First-principles data

* rhombohedral IrPd (space group R-3m): DFT (PBEsol) unit cell volume (hexagonal axes) 85.31 Å³, number of atoms in the cell 6
* Rb9Ni8O17 (space group Imm2): r2SCAN+U unit cell volume (68 atoms) 1363 Å³
* orthorhombic Pd2GeSb (space group Pmc21): PET-OMAD-S (machine-learned potential) volume of the conventional unit cell (8 atoms) 142.6 Å³
* hexagonal NbRuCo (space group P63/mmc): DFT (PBEsol) unit-cell volume 80.49 Å³, number of atoms in the cell 6
* Cs2NaYBr6 (space group P21/c): r2SCAN+rVV10 unit-cell volume (20 atoms) 704.2 Å³
* tetragonal K2In2IClBr2 (space group P4mm): DFT (r2SCAN) volume of the unit cell 262.3 Å³, number of formula units Z 1
* monoclinic NaLiW2O4 (space group C2/m): PET-OMat-S (machine-learned potential) unit cell volume 175.0 Å³, number of formula units Z 2
* monoclinic W2GeSi3 (space group C2): MACE-MPA-0 (machine-learned potential) cell volume V 165.7 Å³, number of formula units Z 2